Computed values

crystal & space group & method & result \\
\hline
monoclinic CoTa5 & C2/m, no. 12 & r2SCAN & shear modulus 77.2 GPa; Young's modulus 205 GPa; Poisson ratio 0.33; density 15.8 g/cm³; hydrostatic bulk modulus 202 GPa; universal anisotropy index 0.15 \\
tetragonal Au4BiCa5 & P4/mmm, no. 123 & r2SCAN & shear modulus 19.3 GPa; Young's modulus 51.5 GPa; Poisson ratio 0.34; density 8.01 g/cm³; hydrostatic bulk modulus 52.1 GPa; universal anisotropy index 0.15 \\
rhombohedral Al8Ca3Sc & R3m, no. 160 & r2SCAN & shear modulus 51 GPa; Young's modulus 123 GPa \\
Ba2MgUO6 & Fm-3m & r2SCAN & shear modulus 62.3 GPa; Young's modulus 158 GPa; Poisson ratio 0.27; density 7.12 g/cm³; hydrostatic bulk modulus 116 GPa; universal anisotropy index 0.10 \\